First-principles data

Compound & Symmetry & System & Theory & Result \\
\hline
monoclinic Cd$_{4}$Zn$_{4}$S$_{7}$Te & No. 6 & neutral Te-on-Cd antisite defect (TeCd) (site 4 of 4), supercell of 32 atoms & r²SCAN & average displacement of first-nearest-neighbor atoms away from the defect site 0.162 Å; displacement d$_{max}$ of the most displaced host atom 0.379 Å \\
Y2Ti2SiO9 & C2/m & - & r²SCAN & average electron effective mass 2.70 m0 \\